Simulation summary

## inverse spinel Fe2NiO4 in No. 74, for T = 300 K
r2SCAN+U results
frequency below which phonons contribute 50% of κL in 100 nm grains: 112 1/cm
frequency below which phonons contribute 90% of κL in 100 nm grains: 272 1/cm

## Zn2BaSb2 in No. 62, for T = 300 K
r2SCAN+rVV10 results
frequency below which phonons contribute 50% of κL in 100 nm grains: 46 1/cm
frequency below which phonons contribute 90% of κL in 100 nm grains: 97 1/cm

## Cr4AlPdS8 in No. 119, for T = 600 K
DFT (r2SCAN) results
frequency below which phonons contribute 50% of κL in 100 nm grains: 69 1/cm
frequency below which phonons contribute 90% of κL in 100 nm grains: 196 1/cm

## Zn2BeO3 in Imm2, at 600 K
DFT (r2SCAN) results
frequency below which phonons contribute 50% of κL in 100 nm grains: 106 1/cm
frequency below which phonons contribute 90% of κL in 100 nm grains: 375 1/cm

## Na3La9O27B8 in No. 189, for T = 300 K
DFT (r2SCAN) results
frequency below which phonons contribute 50% of κL in 100 nm grains: 55 1/cm
frequency below which phonons contribute 90% of κL in 100 nm grains: 212 1/cm

## GaPSe2S2 in No. 1, for T = 300 K
r2SCAN+rVV10 results
frequency below which phonons contribute 50% of κL in 100 nm grains: 50 1/cm
frequency below which phonons contribute 90% of κL in 100 nm grains: 101 1/cm

## TiTaV2O6 in P1, at 300 K
r2SCAN+U results
frequency below which phonons contribute 50% of κL in 100 nm grains: 87 1/cm
frequency below which phonons contribute 90% of κL in 100 nm grains: 222 1/cm

## HoPO4 in No. 141, for T = 300 K
DFT (r2SCAN) results
frequency below which phonons contribute 50% of κL in 100 nm grains: 87 1/cm
frequency below which phonons contribute 90% of κL in 100 nm grains: 196 1/cm

## Hg2Cd2ZnTe5 in I-4m2, at 300 K
r2SCAN+rVV10 results
frequency below which phonons contribute 50% of κL in 100 nm grains: 47 1/cm
frequency below which phonons contribute 90% of κL in 100 nm grains: 83 1/cm

## CdBaAs2O7 in No. 2, for T = 300 K
DFT (r2SCAN) results
frequency below which phonons contribute 50% of κL in 100 nm grains: 45 1/cm
frequency below which phonons contribute 90% of κL in 100 nm grains: 308 1/cm

## Al2BiSe4 in No. 126, for T = 600 K
r2SCAN+rVV10 results
frequency below which phonons contribute 50% of κL in 100 nm grains: 38 1/cm
frequency below which phonons contribute 90% of κL in 100 nm grains: 166 1/cm

## PdBa4O6 in No. 167, for T = 600 K
DFT (r2SCAN) results
frequency below which phonons contribute 50% of κL in 100 nm grains: 59 1/cm
frequency below which phonons contribute 90% of κL in 100 nm grains: 209 1/cm